DFT results

| Crystal | Symmetry | Method | Result | measured |
|---|---|---|---|---|
| CuSrSe2 | Cmcm | PBEsol+DMFT | coefficient of the T-linear term in the electronic heat capacity 1.544 mJ/(mol K²) | - |
| Zn4Ir | Im-3m | DFT-r2SCAN | energy above the convex hull 102 meV atom⁻¹; cohesive energy 2.75 eV/atom; density of states at the Fermi level 0.48 per eV per atom; γ_band 5.70 mJ/(mol K²); theoretical density 8.10 g/cm³; ΔH_f (incl. SOC) -0.143 eV/atom | - |
| Ag2V3 | Fmmm | PBEsol+DMFT | coefficient of the T-linear term in the electronic heat capacity 13.710 mJ/(mol K²) | - |
| SrZr4Te8 | C2/m | r²SCAN+rVV10 | energy above the convex hull 44 meV atom⁻¹; cohesive energy 4.71 eV/atom; density of states at the Fermi level 0.42 per eV per atom; γ_band 12.9 mJ/(mol K²); theoretical density 5.51 g/cm³; ΔH_f (incl. SOC) -1.167 eV/atom | - |
| Tc2Ho | P63/mmc | DFT-r2SCAN | energy above the convex hull 0.0 meV atom⁻¹; density of states at the Fermi level 1.12 per eV per atom; γ_band 7.92 mJ/(mol K²); theoretical density 11.06 g/cm³ | - |
| AlYSr2O5 | P21/c | PET-MAD, harmonic, on a structure that the potential relaxed and DFT didn't | first phononic band gap edge ratio from a machine-learned interatomic potential (upper/lower, 1 when there is no gap) 1.11; MLIP zero-point energy E_ZPE 59.5 meV atom⁻¹; S_vib (298 K, MLIP) 203.4 J/(mol K) | - |
| Al2NiVMn2Ti2 | P-4m2 | PBEsol+DMFT | coefficient of the T-linear term in the electronic heat capacity 74.792 mJ/(mol K²) | - |
| Y2Pt2Si | C2/c | DFT-r2SCAN | energy above the convex hull 102 meV atom⁻¹; cohesive energy 6.07 eV/atom; density of states at the Fermi level 0.53 per eV per atom; γ_band 6.30 mJ/(mol K²); theoretical density 9.91 g/cm³; ΔH_f (incl. SOC) -1.201 eV/atom | - |
| CeSbOSe2 | P21/m | DFT-r2SCAN | energy above the convex hull 0.0 meV atom⁻¹; cohesive energy 4.72 eV/atom; density of states at the Fermi level 0.62 per eV per atom; γ_band 7.35 mJ/(mol K²); theoretical density 6.06 g/cm³; ΔH_f (incl. SOC) -1.834 eV/atom | - |
| RuCr8 | I4/mmm | DFT-r2SCAN | energy above the convex hull 49 meV atom⁻¹; cohesive energy 3.75 eV/atom; density of states at the Fermi level 0.26 per eV per atom; γ_band 5.49 mJ/(mol K²); theoretical density 7.34 g/cm³ | - |
| TaCuAg2Te4 | P-42m | r²SCAN+rVV10 | vib. entropy (50 K) 66.4 J/(mol K); vib. entropy (100 K) 152.0 J/(mol K); vib. entropy (200 K) 270.4 J/(mol K); vib. entropy (298 K) 346.4 J/(mol K); vib. entropy (600 K) 483.2 J/(mol K); vib. entropy (1000 K) 584.8 J/(mol K) | - |
| ZnBaO2 | P3121 | r²SCAN, quasi-harmonic to first order, at constant pressure, with the electrons' part, if any | heat capacity at constant pressure at room temperature (r2SCAN) 87.6 J/(mol K) | - |
| Pt6RhNb2 | C2/m | DFT-r2SCAN | energy above the convex hull 37 meV atom⁻¹; cohesive energy 6.44 eV/atom; density of states at the Fermi level 0.51 per eV per atom; γ_band 10.71 mJ/(mol K²); theoretical density 17.38 g/cm³; ΔH_f (incl. SOC) -0.598 eV/atom | - |
| Sn2Ga2La3 | Immm | DFT-r2SCAN | energy above the convex hull 25 meV atom⁻¹; cohesive energy 4.28 eV/atom; density of states at the Fermi level 0.48 per eV per atom; γ_band 7.91 mJ/(mol K²); theoretical density 6.57 g/cm³; ΔH_f (incl. SOC) -0.855 eV/atom | - |
| HfCl3 | P63/mcm | r²SCAN+rVV10 | energy above the convex hull 38 meV atom⁻¹; density of states at the Fermi level 0.10 per eV per atom; γ_band 0.96 mJ/(mol K²); theoretical density 4.61 g/cm³; ΔH_f (incl. SOC) -2.022 eV/atom | HfCl3 (phase not stated): formation enthalpy = -195 kcal/mol (298 K) |
| Hf2AsSe6 | C2/m | r²SCAN+rVV10 | energy above the convex hull 83 meV atom⁻¹; cohesive energy 4.62 eV/atom; density of states at the Fermi level 0.40 per eV per atom; γ_band 8.37 mJ/(mol K²); theoretical density 6.63 g/cm³; ΔH_f (incl. SOC) -0.990 eV/atom | - |